First-principles data

| Formula | Space group | System | Theory | Remark | Result |
|---|---|---|---|---|---|
| Ag2CdSiSeTe3 | Cm | (010) surface plane, 13.1 Å thick film | HISS+SOC | - | conduction band minimum below the vacuum level 4.17 eV |
| Na2BaOTe | P4/mmm | - | HSE06 | - | calculated band gap 2.51 eV |
| BaIr2Ga5 | Immm | - | SevenNet-0 (machine-learned potential) | - | formation energy from the elements -0.49 eV atom⁻¹ |
| Pd12In3Ge | P4/mmm | - | r²SCAN | - | reflectance at 450 nm 62 %; reflectance at 550 nm 66 %; reflectance at 633 nm 68 %; reflectance at 650 nm 67 % |
| AgCd2GaSe2S2 | Cm | - | r2SCAN+rVV10 shifted to the HSE06 gap | - | refractive index in the long-wavelength limit 2.55; ion-clamped dielectric constant 6.49; refractive index at 589 nm 2.58; Δn(λ → ∞) 0.019; birefringence value (Δn) at λ = 589 nm 0.286; absorption threshold for vertical transitions at α = 1 μm⁻¹ 1.03 eV |
| WOsBe | Pnma | - | r²SCAN | - | density ρ 16.83 g/cm^3; decomposition energy ΔEd (compound minus competing phases) 248 meV atom⁻¹; cohesive energy (E_coh) 6.62 eV atom⁻¹; DOS(EF) 0.64 per eV per atom |
| zinc-blende GaP | F-43m | - | r2SCAN with spin–orbit coupling | - | relaxation-time-normalized electrical conductivity of the undoped crystal at 900 K 0.00020 ×10¹⁸ per Ω m s |
| Rb2MgU2S6 | C2/m | - | r2SCAN+rVV10 | - | V/N 28.6 Å^3/atom |
| Na3MoO4Cl | P4/nmm | at 300 K | r²SCAN | - | cubic-to-harmonic force ratio in percent at classical thermal displacements 17; 100 × τ_4ph⁻¹/τ_total⁻¹ for heat-carrying modes 25 |
| FeAuBi3 | P21/m | - | r²SCAN | - | V/N 25.4 Å^3/atom |
| NaMoP2O7 | P21/c | - | r2SCAN+U | - | largest spin magnetic moment in an atom-centered sphere 1.73 Bohr magnetons; mean spin-splitting energy over the uppermost 1 eV of the occupied bands 0.006 eV; average spin splitting in the lowest 1 eV of unoccupied states 0.018 eV; energy difference E_non-AM − EAM between the most stable non-altermagnetic and altermagnetic orders 0.2 meV per magnetic atom |
| zinc-blende cadmium selenide | - | -2.4% uniaxial deformation along [111] | PBEsol | - | strain energy 3.135 meV atom⁻¹; uniaxial tensile stress (negative in compression) -1.374 GPa |
| Cmcm ZrSi2(010) on an I-42d AgAlSe2(103) substrate | - | - | r2SCAN+rVV10 | - | closest atomic contact across the interface 2.50 Å; dipole-induced potential shift at the interface -1.47 eV |
| BNGS (Ba3Ga3NbSi2O14) | P321 | - | r²SCAN | signs depend on the cell's orientation | lattice contribution to the linear electro-optic coefficient r11 0.64 pm/V; lattice contribution to the linear electro-optic coefficient r41 0.22 pm/V |
| bismuth scandate (BiScO3) | R3c | substitutional Sn on the Bi site | HSE06 | - | transition level (+1/-1) above Ev 2.50 eV; transition level (+1/-1) below Ec 1.79 eV |
| Mg5TiAl2 | C222 | - | r²SCAN | - | a 6.094 Å; cell length b 8.503 Å; c lattice constant 6.107 Å; density ρ 2.344 g/cm^3; nearest-neighbor distance averaged over all atoms 2.965 Å |